First-principles data

V4Rh5As5 (I-4) by r²SCAN → mean Bader atomic volume of vanadium 10.4 Å3, mean Bader atomic volume of rhodium 18.8 Å3, mean Bader atomic volume of arsenic 20.2 Å3
BaNiAlSi2 (Imm2) by r²SCAN → mass density 4.84 g/cm³, E_compound − E_competing phases 195 meV per atom, cohesive energy of the solid 4.28 eV per atom, total density of states (TDOS) at EF 0.37 per eV per atom
Ti6Sn2C (P-3m1) by r²SCAN → bare plasma frequency ωpl 0.94 eV, root-mean-square Fermi velocity 1.11 ×10⁵ m/s, ρ·λ 69.1 ×10⁻¹⁶ Ω m², minimum plasma energy ħω_p 0.85 eV, ωp,max 0.98 eV, electrical resistivity times electron mean free path (ρ·λ) for transport along the best axis 64.9 ×10⁻¹⁶ Ω m²
Ni2Be3B (P63/mmc) by r²SCAN → bulk modulus B 205 GPa
NbPd2 (Immm), substitutional tungsten on the niobium site (WNb), 11.1% W-doped by OFR2 → DOS near EF (about ±0.4 eV) 0.624 states/eV per atom
SrSn(PO4)2 (C2/c) by r²SCAN → mean Bader atomic volume of strontium 17.7 Å3, mean Bader atomic volume of tin 9.4 Å3, mean Bader atomic volume of phosphorus 2.8 Å3, mean Bader atomic volume of oxygen 15.8 Å3
PdCl3 (C2/c) by r2SCAN shifted to the HSE06 gap → theoretical energy difference ΔE (absorption onset minus band gap) 0.17 eV, direct absorption edge (α = 10 μm⁻¹) 1.61 eV, absorption coefficient at 589 nm from direct transitions 67 per μm, ideal solar cell efficiency for a 0.5 μm thick absorber with direct absorption only 27.6 %
YTiRuAg (P4mm) by HSE06 → min. optical phonon freq. at Γ (imag. as negative) 89.80 cm-1